Computed values

compound, space group, functional, remark, result
Al, Fm-3m, PBE+D3(BJ), -, cell volume V (4 atoms) 63.32 Å³
TaNbC2, R-3m, DFT (r2SCAN), -, volume of the unit cell (hexagonal axes) 134.2 Å³; number of formula units Z 3; volume per atom 11.18 Å³
tetragonal ordered Mg0.5Zn0.5Te, "I-42d, no. 122", DFT (r2SCAN), -, volume of the unit cell 498.2 Å³; number of atoms in the cell 16
orthorhombic WTi4O11, "Pmm2, no. 25", hybrid DFT (HSE06), -, cell volume V 193.1 Å³; number of formula units Z 1
cubic MoNa2O4, "Fd-3m, no. 227", LAK, -, unit cell volume (Z = 8) 738.0 Å³
LuHfTaB6, P6/mmm, DFT (r2SCAN), -, unit cell volume 177.3 Å³; number of atoms in the cell 18
monoclinic Pd8Ge2S, "C2/m, no. 12", DFT (r2SCAN), -, unit cell volume (22 atoms) 330.7 Å³
orthorhombic Ta2Sr3Li6O11, "Pmma, no. 51", DFT (r2SCAN), -, conventional cell volume 511.7 Å³; number of formula units Z 2
orthorhombic NbZrSi2, "Pmmm, no. 47", DFT (PBEsol), -, cell volume V 65.80 Å³; number of formula units Z 1
tetragonal ScGa2InN4, "P-42m, no. 111", GFN1-xTB (tight binding), -, unit cell volume 95.26 Å³; number of formula units Z 1; volume per atom 11.91 Å³
V2In3, C2/m, SevenNet-l3i5 (machine-learned potential), doubtful: it relaxed to a cell whose proportions differ from the given one's by over 8%, unit cell volume 194.3 Å³; number of formula units Z 2
cubic GaMg3O, "Pm-3m, no. 221", WC, -, unit cell volume 78.25 Å³; number of atoms in the cell 5
rhombohedral ZnCdTe2, "R3m, no. 160", PET-OMAD-S (machine-learned potential), -, volume of the conventional unit cell (hexagonal axes) 372.9 Å³; number of formula units Z 3
rhombohedral SnPbSe2, "R-3m, no. 166", DFT (PBE), -, "unit cell volume (hexagonal axes, 12 atoms) 347.2 Å³"
Hg2ZnTe3, Imm2, Stillinger-Weber (force field), -, unit cell volume (Z = 2) 381.7 Å³
tetragonal Ni3Rh3IrW, "P-4m2, no. 115", DFT (PBEsol), -, unit cell volume 101.9 Å³; number of atoms in the cell 8; volume per atom 12.74 Å³